compound & space group & functional & result \\
\hline
Fe3AlO6 & Pna21 & HSE & largest atomic moment 3.91 μB; magnetisation 0.00 T; lead of parallel spins over the best other order -200 meV per magnetic atom \\
double perovskite Sr2TiMoO6 & Fm-3m, cubic & HSE & largest atomic moment 0.94 μB; magnetisation 0.00 T; lead of parallel spins over the best other order -111 meV per magnetic atom \\
Ba$_{2}$FeAuO$_{5}$ (barium iron gold oxide) & Pmmm, #47 & r²SCAN & largest atomic moment 3.55 μB; magnetisation 0.40 T; size of the spin polarisation at Fermi level 48 %; lead of parallel spins over the best other order 12 meV per magnetic atom \\
CsFeF$_{4}$ (cesium iron fluoride) & Cmcm, #63 & GGA-PBE & largest atomic moment 3.71 μB; magnetisation 0.00 T; lead of parallel spins over the best other order -89 meV per magnetic atom \\